trigonal NpAgLiBr$_{6}$ (P$\bar{3}$1c)
functional: r²SCAN+rVV10
magnetic polarization J: 0.14 T

tetragonal GaAuTe$_{2}$ (I$\bar{4}$2d), +2.4% uniaxial strain along [110]
functional: MACE-MPA-0 (machine-learned potential)
lowest ω$_{opt}$(Γ) (< 0 if imaginary): 23.94 cm-1

ZrCuRbTe₂S (Cmcm)
functional: r²SCAN+rVV10
distance between the nearest copper and sulfur atoms: 2.33 Å
distance between the nearest copper and tellurium atoms: 2.58 Å
distance between the nearest zirconium and sulfur atoms: 2.67 Å
distance between the nearest rubidium and sulfur atoms: 3.44 Å

tetragonal CuAg$_{2}$PTe$_{4}$ (I$\bar{4}$)
functional: GW (G0W0@HSE06)
QP weight at the VBM: 0.75
QP weight at the CBM: 0.76

orthorhombic C$_{13}$H$_{11}$ClCuN$_{3}$ (Cmc2$_{1}$), sulfur at the chlorine position (S$_{Cl}$)
functional: r²SCAN+rVV10 with HSE06 band edges
remark: further charges may be stable
zero-phonon line energy E$_{ZPL}$ for capture of a hole by the defect with charge -1: 1.71 eV
relaxation energy E$_{rel}$ (hole capture, initial charge -1): 0.23 eV
average vibrational quantum for hole capture by a center of charge -1: 80 meV
classical barrier height E$_{b}$ for nonradiative h⁺ capture at q = -1: 2.45 eV
PL peak position for radiative hole capture by the -1 charge state: 1.49 eV
full width at half maximum of the emission band at 300 K for hole capture at charge -1: 0.33 eV

tetragonal Ir$_{4}$NiFe$_{3}$ (I4/mmm)
functional: r2SCAN meta-GGA
maximum integrated spin magnetization within an atomic sphere: 3.26 Bohr magnetons

trigonal Mo$_{2}$Se$_{3}$S (P3m1)
functional: r²SCAN with spin–orbit coupling
remark: The undoped crystal's own electrons and holes change the coefficient by 10 μV/K or more up to 10¹⁹ per cm³ at 900 K, and the second set's often at heavier doping and lower temperature too. Those values hang on the gap, and on giving electrons and holes the same relaxation time. r2SCAN usually makes a gap too narrow. HSE06 gives these bands a gap of 1.19 eV
intrinsic Seebeck coefficient at 600 K: -152 uV/K
intrinsic Seebeck coefficient at 900 K: -102 uV/K

GaNaTe₂ (#140)
functional: r²SCAN+rVV10
energy spacing of the two uppermost valence bands: 0.21 eV

Ca3Si9B36C (R3m)
functional: r²SCAN with spin–orbit coupling
undoped conductivity σ along lattice vector a divided by scattering time τ at 900 K: 9.1e-05 ×10¹⁸ per Ω m s
c-axis electrical conductivity per relaxation time σ/τ of the undoped material at 900 K: 5e-05 ×10¹⁸ per Ω m s

monoclinic AuAgBaSiTe$_{4}$ (C2)
functional: r²SCAN+rVV10
conduction-band effective mass: 0.45 m₀

hexagonal RbAs$_{4}$O$_{6}$F (P6/mmm)
functional: r²SCAN+rVV10 shifted to the HSE06 gap
ordinary-ray index of refraction at a wavelength of 589 nm: 1.87
refractive index along the c axis at 589 nm: 1.74

clinoenstatite (MgSiO$_{3}$) (P2$_{1}$/c), neutral magnesium-site vacancy (V$_{Mg}$), site 4e at 0.24 0.01 0.46, Mg-rich
functional: r2SCAN meta-GGA
E$_{f}$ (unrelaxed): 10.52 eV
change in net magnetisation: 2 Bohr magnetons